KCa2(HPO4)(H2PO4)3·2H2O (space group P1) by r²SCAN → energy of formation -1.98 eV per atom
olivine-type LiInSiO4 by r²SCAN → electron mass (along a) 0.38 m_e, electron mass (along b) 0.39 m_e, electron mass (along c) 0.52 m_e
ScMnCo2 (space group Fm-3m) by r²SCAN → density 6.83 g/cm³, energy above competing phases 75 meV/atom, cohesive energy 4.37 eV/atom, states at Fermi level 0.59 per eV per atom
vacancy-ordered double perovskite Cs2RhCl6 by r2SCAN+rVV10 → net moment 0.11 μB per atom
DyAlO3 perovskite by r²SCAN → shear modulus 127 GPa, Young's modulus 317 GPa, Poisson ratio 0.25, density 7.78 g/cm³, hydrostatic bulk modulus 212 GPa, universal anisotropy index 0.23 [measured: density 7.702 g/cm³ (perovskite, from unit-cell volume)]
CuO2 (space group R-3m), 2D sheet, 1 layer by LDA+U → work function 7.88 eV
K2H2TeS (space group Cm) by PBEsol → highest zone-centre vibration of the computed cell 3950 cm⁻¹, energy of mixing from KHTe and KHS in the P1 structure 9.861 meV/atom
tetragonal BaO2 by r²SCAN → electron Frohlich coupling 3.14, electron polaron binding 142 meV, electron polaron mass 1.2 m_e, hole Frohlich coupling 7.47, mean longitudinal polar phonon 43 meV
YPt2 on GaN(000-1) by r2SCAN with HSE06 band edges (remark: this method failed its lab check) → electron barrier 0.07 eV, hole barrier 3.08 eV
orthorhombic perovskite ScCrO3 by r2SCAN+U → energy above hull 23 meV/atom, density 4.83 g/cm³
GaB2P3 (space group P3m1), neutral B vacancy (site 2 of 4), 48-atom cell by PBEsol → density of states within about 0.4 eV of the Fermi level 0.152 states/eV per atom
LaIr3B (space group Cm) by RPBE → adsorption energy of N by RPBE -0.72 eV
Pt6AlGe (space group I-42m) by r²SCAN → plasma frequency 3.32 eV, rms Fermi velocity 3.50 ×10⁵ m/s, resistivity times mean free path 16.9 ×10⁻¹⁶ Ω m², lowest plasma frequency 3.03 eV, highest plasma frequency 3.45 eV, resistivity times mean free path along best axis 15.5 ×10⁻¹⁶ Ω m²
CaPdAs2 (space group Cmcm) by r²SCAN → states at the Fermi level 0.17 per eV per atom
SrPd6SiAs3 (space group P-6m2) by r²SCAN → interband ε2 (3 eV) 9.9, interband ε2 (5 eV) 6.7
LaCo2Ru (space group R-3m) by r2SCAN + SOC → orbital moments (spins along c, Co) 0.044 μB, orbital moments (spins along c, Ru) 0.007 μB, orbital moments (spins along a, Co) 0.078 μB